Computed values

With r2SCAN, we obtain for Ba4SrAu2S8 [I4/mmm] a unit cell volume of 816.3 Å³, a number of formula units Z of 2 and a volume per atom of 27.21 Å³.
With rSCAN, we obtain for Cu3Au-type Pt3Mg a conventional cell volume (4 atoms) of 60.99 Å³.
Calculations on Nb2TiVO8 [C2/m] with PET-OMat-S (machine-learned potential) yield a conventional cell volume of 278.1 Å³ and a number of formula units Z of 2.
With PBEsol, we obtain for V2GaC [R3m] a unit cell volume (hexagonal axes, 12 atoms) of 139.9 Å³.
Calculations on Hf6NiPt [Pm-3] with r2SCAN yield a cell volume V of 153.2 Å³ and a number of atoms in the cell of 8.
Calculations on TlClO3 [R3m] with r2SCAN yield a conventional cell volume (hexagonal axes, Z = 3) of 256.6 Å³.
Calculations on Heusler TiPd2Sn with PBEsol yield a unit cell volume of 259.7 Å³ and a number of formula units Z of 4.
With r2SCAN+D4, we obtain for Na2MnGe2Se6 [I4/mcm] a cell volume V of 1150 Å³ and a number of atoms in the cell of 44.
Calculations on VSi2 [I4/mmm] with PET-OMat-S (machine-learned potential) yield a unit cell volume (6 atoms) of 77.44 Å³.
With r2SCAN, we obtain for LaHfO2N [I212121] a unit cell volume of 278.2 Å³ and a number of formula units Z of 4.
Calculations on CuNiSn [P-62m] with MACE-MPA-0 (machine-learned potential) yield a unit cell volume of 135.5 Å³ and a number of atoms in the cell of 9.
With r2SCAN, we obtain for Li5ON [P-6m2] a unit cell volume of 79.59 Å³ and a number of atoms in the cell of 7.
Calculations on full-Heusler TiFe2Si with rev-vdW-DF2 yield a unit-cell volume of 181.5 Å³, a number of formula units Z of 4 and a volume per atom of 11.35 Å³.
With r2SCAN+rVV10, we obtain for RbCdSb [P-6m2] a cell volume (3 atoms) of 110.5 Å³.
Calculations on CdGa2Se2S2 [R-3m] with HSE06+D3 yield a conventional cell volume (hexagonal axes) of 475.9 Å³ and a number of formula units Z of 3.
With HSE06, we obtain for Nb3Ru5Ni4 [Pmmm] a unit-cell volume (12 atoms) of 159.0 Å³ and a volume per atom of 13.25 Å³.